The (121) surface of orthorhombic CaNbO3 in Pnma was studied in r2SCAN+rVV10, where its work function equals 3.04 eV.
The (10-11) surface of hexagonal TaNbGaC in P63mc (C-terminated, with Ga and Ta beneath) was studied in r2SCAN meta-GGA, where its work function equals 4.51 eV.
The (10-10) surface of Pd2AuCuSn4 in P-3m1 (10.7 Å film) was studied in DFT (PBEsol), where its work function equals 4.31 eV.
The (211) surface of cubic MoMn in Fd-3m was studied in DFT (PBEsol), where its work function equals 4.19 eV.
Within DFT-LDA, the (010) surface of orthorhombic ordered NiGe0.5Si0.5 in Pmc21 (16.9-Å-thick slab) is found to have a work function of 4.40 eV.
The (30-31) surface of CaCu5-type YCu5 was studied in r2SCAN meta-GGA, where its work function equals 3.85 eV.
An antimony atom occupying a tungsten lattice site (next to 4 S and 2 Se) in a sheet of WSSe (doped with 25% antimony) was studied in DFT-LDA (remark: doubtful), where its work function equals 5.38 eV.
Within r2SCAN meta-GGA, the (10-11) surface of hexagonal Nb2Mn3Ni in P63/mmc (Nb-terminated, with NbMn beneath) is found to have a work function of 4.08 eV.
Within r2SCAN meta-GGA, the (021) surface of orthorhombic CaPtGa2 in Cmcm (Ca-terminated, with Ga beneath) is found to have a work function of 3.30 eV.
Within r2SCAN meta-GGA, the (110) surface of L12 Fe3Pt in Pm-3m (ending in 2 Fe over FePt) is found to have a work function of 4.01 eV.
Experiment gives TaN (phase not stated) a work function of 4.3 eV (film, approximate, gate metal). Within r2SCAN meta-GGA, the (10-11) surface of ε-tantalum(III) nitride in P-62m is found to have a work function of 4.01 eV.
Within HSE06 hybrid DFT, the (001) surface of monoclinic Ba8CuGa2 in C2/m (15.0-Å-thick slab) is found to have a work function of 2.16 eV.
The (013) surface of orthorhombic NiIr2 in Immm (non-spin-polarized) was studied in r2SCAN meta-GGA, where its work function equals 5.54 eV.
Within r2SCAN meta-GGA, the (110) surface of cubic CaPt4Au in F-43m (terminated by 2 Pt, with CaPt2Au beneath) is found to have a work function of 5.16 eV.
The (110) surface of orthorhombic Fe5Ni3 in Cmmm (Fe-terminated, with Ni beneath) was studied in r2SCAN meta-GGA, where its work function equals 4.29 eV.
Within r2SCAN meta-GGA, the (101) surface of Hf2Ni2Sn in P42/mnm (9.7 Å film) is found to have a work function of 3.89 eV.
The (11-2) surface of SrV4O8 in C2/m (ending in 2 O over 2 V) was studied in r2SCAN meta-GGA, where its work function equals 3.86 eV.
The (100) surface of tetragonal PrFeGe3 in I4mm was studied in r2SCAN meta-GGA, where its work function equals 3.79 eV.
Within r2SCAN meta-GGA, the (10-11) surface of rhombohedral TaBe3 in R-3m is found to have a work function of 4.85 eV.
The (100) surface of orthorhombic Zr2Co2Al in Immm (8.0-Å-thick slab) was studied in DFT (PBEsol), where its work function equals 4.35 eV.
Within DFT (PBEsol), the (10-14) surface of rhombohedral Hf4N3 in R-3m is found to have a work function of 3.17 eV.
Within r2SCAN+rVV10, the (021) surface of Tm3S4 in Cmmm is found to have a work function of 3.18 eV.
Within HSE12, the (10-10) surface of hexagonal ordered Ta0.5Nb0.5N in P-62m (14.6-Å-thick slab) is found to have a work function of 4.57 eV.
Within r2SCAN meta-GGA, the (110) surface of Zr3O in Imma is found to have a work function of 3.62 eV.